Computed values

BaZn2SnGe in Imm2 by PET-MAD-S 1.6 (machine-learned potential) → unit-cell volume (10 atoms) 237.1 Å³
TaC₂ in #191 by MS1 → unit-cell volume (Z = 1) 27.48 Å³
Co₂As in #225 by r2SCAN → unit-cell volume 151.2 Å³, number of formula units Z 4
GaAuZr in #187 by r2SCAN+SOC → unit-cell volume (6 atoms) 110.6 Å³
Sn₃Zr₅O in #193 by PBEsol → unit-cell volume 346.0 Å³, number of formula units Z 2
HfTi2CdC2 in P63/mmc by r2SCAN → unit-cell volume (12 atoms) 171.4 Å³
Sn₃AgBa in #107 by r2SCAN → unit-cell volume 290.5 Å³, number of formula units Z 2
TiHf₃Ca₄O₁₁ in #6 by MACE-MPA-0 (machine-learned potential) → unit-cell volume 259.4 Å³, number of formula units Z 1
MoWSSe3 in P3m1 by GFN1-xTB (tight binding) → unit-cell volume 112.6 Å³, number of atoms in the cell 6
ZrHf in #221 by SevenNet-l3i5 (machine-learned potential) → unit-cell volume 45.30 Å³, number of formula units Z 1, volume per atom 22.65 Å³
Cu2MgSiSeSTe2 in Cm by HSE06 → unit-cell volume (16 atoms) 384.1 Å³
BaAl2S4 in Cccm by PBEsol → unit-cell volume (Z = 4) 694.5 Å³, volume per atom 24.80 Å³
Na3AsS4 in P-43m by r2SCAN → unit-cell volume 320.4 Å³, number of atoms in the cell 8
AgBaPSe₄ in #82 by PBEsol (remark: doubtful: it relaxed to a cell whose proportions differ from the given one's by over 8%) → unit-cell volume 436.3 Å³, number of atoms in the cell 14, volume per atom 31.16 Å³
Si₂TeS₃ in #5 by AM05 → unit-cell volume 310.2 Å³, number of formula units Z 2
MoGaO₄ in #109 by r2SCAN+U → unit-cell volume (24 atoms) 254.6 Å³